Calculated properties

Compound  Symmetry  Case  Functional  Electronic heat capacity coefficient γ [mJ/(mol K²)]
tetragonal Ti$_2$InAl  #123  -  PBEsol+DMFT  12.968
hexagonal WV$_3$C$_2$N$_2$  #187  -  PBEsol+DMFT  19.048
Co2PtGaGe  Amm2  at 6 GPa  PBEsol+DMFT  43.130
monoclinic Ti$_8$Zn$_3$Pt  #12  -  PBEsol+DMFT  26.10